Q: What does DFT-r2SCAN give for Bi2 F2 O9 Rb2 Se3 in #8?
A: The shear modulus G is 17.9 GPa, the modulus of elasticity is 46.7 GPa, the ν is 0.31, the density is 5.51 g cm⁻³, the incompressibility K is 39.7 GPa and the universal anisotropy index A^U is 1.4.

Q: What does DFT-r2SCAN give for Cl1 Cu6 O8 Y1 in #225?
A: The shear modulus G is 54.8 GPa, the modulus of elasticity is 147 GPa, the ν is 0.34, the density is 5.45 g cm⁻³, the incompressibility K is 157 GPa and the universal anisotropy index A^U is 0.07.

Q: What does r2SCAN+rVV10 give for Bi4 Pt3 S2 in #157?
A: The shear modulus G is 20 GPa and the modulus of elasticity is 55 GPa.

Task: estimate the DFT-r2SCAN result for Ag4OF2 in C2/m.
Answer: shear modulus G 18.9 GPa, modulus of elasticity 52.6 GPa, ν 0.39, density 8.06 g cm⁻³, incompressibility K 79.3 GPa and universal anisotropy index A^U 0.58

Q: What does DFT (LDA) give for Ge1 Ho1 Ti1 in #129?
A: The shear modulus G is 48 GPa and the modulus of elasticity is 126 GPa.

Task: estimate the DFT-r2SCAN result for Mn2 Ni3 Pt2 in #12.
Answer: shear modulus G 79.5 GPa, modulus of elasticity 208 GPa, ν 0.31, density 12.4 g cm⁻³, incompressibility K 179 GPa and universal anisotropy index A^U 0.89

Task: estimate the DFT-r2SCAN result for Ca4 Cu1 P3 in #194.
Answer: shear modulus G 29.7 GPa, modulus of elasticity 74.9 GPa, ν 0.26, density 2.81 g cm⁻³, incompressibility K 50.7 GPa and universal anisotropy index A^U 0.30

Q: What does DFT-r2SCAN give for Ga1 Pd1 Y1 in #62?
A: The shear modulus G is 28 GPa and the modulus of elasticity is 76 GPa.